First-principles data

Task: estimate the PBEsol+DMFT at 600 K with J = 0.4 eV and a fixed double counting result for Fe2NiB (iron nickel boride) (Pnma) (j: 0.4, double counting: fixed, bands: pbesol, kelvin: 600).
Answer: magnetic ions' share of the states at the poorer edge of the gap by DMFT, taken as 0 if there is no gap or a wide band sets it 0.00 %

Task: estimate the r2SCAN+rVV10 result for C12H8Br2S (Pc).
Answer: mean Bader charge (C) -0.06 e, mean Bader charge (H) 0.05 e, mean Bader charge (S) 0.36 e and mean Bader charge (Br) -0.02 e

Task: estimate the r2SCAN+U+rVV10 result for LiTiI4 (lithium titanium iodide) (P2/m).
Answer: net magnetic moment 0.2 μB/atom

Task: estimate the r2SCAN shifted to the HSE06 gap with spin–orbit coupling result for ytterbium thioaluminate (YbAl2S4) (Cccm).
Answer: refractive index at long wavelengths 2.14, electronic permittivity 4.58, refractive index at 589 nm 2.22, birefringence at long wavelengths 0.032, birefringence at 589 nm 0.028 and Abbe number 14

Q: What does PBEsol give for the (0 1 0) facet of Cr-Co compound CrCo2 (Cmcm) (d_slab = 6.4 Å)?
A: The net magnetic moment is 0.4 μB/atom.

Task: estimate the r2SCAN result for Sr3Ca4Sn3N2 (Cmmm).
Answer: elastic constant (C44) 31.7 GPa, elastic constant (C55) 38.9 GPa and elastic constant (C66) 46.6 GPa

Q: What does r2SCAN give for KFePt3O8 (Cm)?
A: The mean Bader basin volume (K) is 18.6 Å³, the mean Bader basin volume (Fe) is 7.8 Å³, the mean Bader basin volume (Pt) is 12.7 Å³ and the mean Bader basin volume (O) is 11.6 Å³.

Q: What does r2SCAN+rVV10 give for a SrSe(100)/P(010) junction?
A: The work of separation is 0.473 J/m², the shortest distance across is 3.27 Å and the interface dipole is -0.546 eV.

Task: estimate the r2SCAN+rVV10 result for HgCdAt4 (P-4m2).
Answer: field gradient Vzz (Cd) -1.62 ×10²¹ V/m² and field gradient's asymmetry (Cd) 0.00

Task: estimate the anisotropic Eliashberg theory in r2SCAN result for the Sc-Zr-Tc-Zn compound Sc3Zr4Tc16Zn (P3m1).
Answer: superconducting temperature by anisotropic Eliashberg theory in r2SCAN, with any correction for spin-orbit coupling 12.5 K

Task: estimate the r2SCAN result for GaNbO4 (I-4) (remark: doubtful).
Answer: hole mass (harmonic mean over directions) 3.853 m_e

Task: estimate the r2SCAN with spin–orbit coupling result for hole transport in BeCdSi2As4 (I-4).
Answer: highest power factor over relaxation time (with a coefficient of at least 100 microvolt per K, 300 K) 8.4 ×10¹⁰ W/(m K² s)

Task: estimate the LDA result for 1T-hafnium diselenide (P-3m1) ([1-100], [0001] shear strain component = +1.5%).
Answer: lowest optical phonon at the zone centre (negative if imaginary) 93.36 cm⁻¹

Task: estimate the HSE06 result for GeTcO4 (Cmmm).
Answer: computed band gap 2.6 eV

Task: estimate the r2SCAN+rVV10 with HSE06 band edges result for C on Sb's site in Ca5Ga2Sb6 (Pbam) (site 4g at 0.16 0.82 0).
Answer: transition level above valence band (0/-1) 0.02 eV and transition level below conduction band (0/-1) 0.35 eV

Task: estimate the r2SCAN result for Na2Cr2USe6 (sodium chromium uranium selenide) (C2/m).
Answer: mean Bader charge (Na) 0.86 e, mean Bader charge (Cr) 1.26 e, mean Bader charge (U) 1.97 e and mean Bader charge (Se) -1.04 e

Task: estimate the r2SCAN+DMFT at 600 K with a fixed double counting, paramagnetic result for Lu4FeCo3C4 (lutetium iron cobalt carbide) (P42/mmc) (double counting: fixed, bands: r2scan, kelvin: 600).
Answer: paramagnet's gap by DMFT 0.0 eV, paramagnet's largest lasting local moment along one axis by DMFT 1.06 μB and largest instantaneous local moment along one axis by DMFT 1.91 μB

Task: estimate the r2SCAN result for MgHgZn2S4 (magnesium mercury zinc sulfide) (I-42m).
Answer: energy above hull 31 meV/atom, cohesive energy 3.06 eV/atom, density 4.61 g/cm³ and formation energy with spin-orbit coupling -0.944 eV/atom

Task: estimate the r2SCAN result for BiSc2RuO8 (bismuth scandium ruthenium oxide) (Cmmm).
Answer: largest spin moment within a sphere 0.57 μB

Q: What does PBEsol give for Pt2Te (platinum telluride) (P63/mmc) (+4.5% [1-100] uniaxial strain, lateral dimensions fixed)?
A: The lowest optical phonon at the zone centre (negative if imaginary) is 45.77 cm⁻¹.

Q: What does r2SCAN give for WP (P-6m2)?
A: The states at Fermi level with spin-orbit coupling is 0.37 per eV per atom and the cohesive energy with spin-orbit coupling is 5.88 eV/atom.

Task: estimate the r2SCAN result for Sr3Cu2O4Cl2 (I4/mmm).
Answer: mean electron effective mass 0.96 m_e

Task: estimate the r2SCAN result for the Sr-Ag-Zn-In compound SrAgZn2In (Imm2).
Answer: colour CIELAB (L*) 88, colour CIELAB (a*) -4, colour CIELAB (b*) 12 and colour CIELAB (C*) 13

Q: What does PBEsol give for KNO2 (C2) (remark: doubtful)?
A: The mean electron effective mass is 3.66 m_e.

Task: estimate the HSE06 result for SrZn4Ge3 (strontium zinc germanide) (P4/mmm).
Answer: lowest optical phonon at the zone centre (negative if imaginary) -31.41 cm⁻¹

Q: What does PBEsol give for Co on the Ni site in Ru-Ni-Cu-Al compound Ru2NiCuAl4 (Cm) (substituted fraction x = 1/4)?
A: The substitution energy is 0.2 eV.

Q: What does r2SCAN+rVV10 give for melt-quenched amorphous SiGePBOx (Si:Ge:P:B = 56:26:10:8) (remark: a learned potential made the glass)?
A: The density is 2.656 g/cm³, the Young's modulus is 57.343 GPa, the mean coordination of the cations is 3.965, the mean bond length is 1.633 Å and the formation energy is -2.526 eV/atom.

Q: What does r2SCAN give for a vacancy of Mo next to interstitial H in 2H-MoS2 (P63/mmc)?
A: The binding energy (positive if they attract) (v_Mo(-1) + H_i(+1) → v_Mo–H_i(0)) is 1.63 eV, the binding energy (positive if they attract) (v_Mo(-2) + H_i(+1) → v_Mo–H_i(-1)) is 2.01 eV and the binding energy (positive if they attract) (v_Mo(-2) + H_i(0) → v_Mo–H_i(-2)) is 2.06 eV.

Task: estimate the PBEsol result for the Np-Cu-Al compound NpCu4Al8 (I4/mmm) (remark: doubtful).
Answer: net magnetic moment 0.3 μB/atom

Q: What does HSE06 give for Pd3Si2 (palladium silicide) (R-3m)?
A: The computed band gap is 0.0 eV.

Q: What does r2SCAN give for the Nb-Co-Ru compound Nb6CoRu (Pm-3)?
A: The bulk modulus is 203 GPa.

Q: What does r2SCAN give for HfTiGe2Sb2 (P4mm)?
A: The interband ε2 (3 eV) is 21 and the interband ε2 (5 eV) is 14.